DFT results

| crystal | space group | method | remark | result |
|---|---|---|---|---|
| Ir5Ag | P4/mmm | DFT-r2SCAN | - | unit cell volume (Z = 1) 88.71 Å³ |
| BaCO3 | R3m | WC | - | cell volume (hexagonal axes, Z = 3) 220.7 Å³ |
| Na2ScBiSb | P4/nmm | PET-OMat-S (machine-learned potential) | - | unit cell volume 314.5 Å³; number of atoms in the cell 10; volume per atom 31.45 Å³ |
| LaYCN2O2 | P3m1 | DFT-r2SCAN | - | unit cell volume (Z = 1) 107.0 Å³ |
| Ba2Ti2O5 | Pmmm | r2SCAN+U | - | unit cell volume 129.5 Å³; number of atoms in the cell 9; volume per atom 14.39 Å³ |
| Cu3S4 | Fd-3m | DFT-r2SCAN | - | cell volume V (56 atoms) 916.9 Å³; volume per atom 16.37 Å³ |
| PbSnO3 | Amm2 | DFT-PBE | - | volume of the conventional unit cell (Z = 2) 143.7 Å³; volume per atom 14.37 Å³ |
| MgPdTe | F-43m | DFT-PBEsol | - | volume of the unit cell (12 atoms) 253.0 Å³ |
| rock-salt CaSe | Fm-3m | DFT-PBEsol | - | unit-cell volume (8 atoms) 202.1 Å³ |
| Ni3Ga | Pm-3m | DFT-r2SCAN | - | cell volume (4 atoms) 44.32 Å³ |
| Co2Cu3Al4 | Pmmm | EAM (force field) | - | unit cell volume (Z = 1) 145.2 Å³; volume per atom 16.13 Å³ |
| GdNbO4 | I41/amd | PBE0 | - | unit cell volume (24 atoms) 360.6 Å³ |
| ZrGeO4 | Pmn21 | rigid-ion Morse (force field) | - | unit-cell volume 133.0 Å³; number of atoms in the cell 12; volume per atom 11.08 Å³ |
| Sr3V2O8 | C2 | PET-OMAD-S (machine-learned potential) | doubtful | conventional cell volume (Z = 2) 359.0 Å³ |
| Cs2GeIF5 | P2 | r2SCANh | - | unit cell volume (9 atoms) 253.9 Å³ |
| La6MoO12 | R-3 | DFT-HSE06 | - | conventional cell volume (hexagonal axes) 904.6 Å³; number of formula units Z 3; volume per atom 15.87 Å³ |
| Ga7NP3As3 | R3m | DFT-r2SCAN | - | volume of the conventional unit cell (hexagonal axes, 42 atoms) 840.0 Å³ |
| Li2GeWO6 | R3 | DFT-r2SCAN | - | unit cell volume (hexagonal axes) 282.9 Å³; number of formula units Z 3 |
| antiperovskite Ca3SnO | Pm-3m | DFT-r2SCAN | - | volume of the conventional unit cell 112.4 Å³; number of atoms in the cell 5 |
| TiS | P-6m2 | DFT-PBEsol | - | volume of the conventional unit cell 28.61 Å³; number of atoms in the cell 2; volume per atom 14.31 Å³ |
| In2Ga2TeSe2S | Pm | PET-OMAD-S+D3(BJ) (machine-learned potential) | - | unit cell volume 206.0 Å³; number of formula units Z 1 |
| KOCN | Amm2 | DFT-r2SCAN | - | unit cell volume 155.7 Å³; number of atoms in the cell 8 |
| SnGe | P63/mmc | PET-OMAD-S (machine-learned potential) | - | cell volume V 94.33 Å³; number of formula units Z 2 |
| Ca2N | R-3m | r2SCAN+rVV10 | - | conventional cell volume (hexagonal axes, 9 atoms) 213.1 Å³ |
| RbCuMnTe2 | I-4m2 | r2SCAN+rVV10 | - | volume of the unit cell 280.2 Å³; number of atoms in the cell 10; volume per atom 28.02 Å³ |
| WMoS2Se2 | P2/m | PET-MAD-S 1.6+D3(BJ) (machine-learned potential) | - | volume of the conventional unit cell (12 atoms) 231.6 Å³ |
| Ni2Sn | Pmmn | DFT-PBEsol | - | cell volume V 83.16 Å³; number of atoms in the cell 6; volume per atom 13.86 Å³ |
| HfNbO4 | R-3m | DFT-PBE | - | unit cell volume (hexagonal axes, Z = 3) 193.5 Å³ |
| Zn2SiS4 | I-4 | r2SCAN+rVV10 | - | unit-cell volume 275.1 Å³; number of atoms in the cell 14; volume per atom 19.65 Å³ |
| Ag2CuPS4 | I-4 | DFT-r2SCAN | - | unit cell volume (16 atoms) 318.7 Å³; volume per atom 19.92 Å³ |
| LiGaUCl6 | P-31c | r2SCAN+U | - | cell volume V 511.4 Å³; number of atoms in the cell 18 |
| Mo2CoAg | Pmm2 | EAM (force field) | - | volume of the unit cell 63.41 Å³; number of atoms in the cell 4 |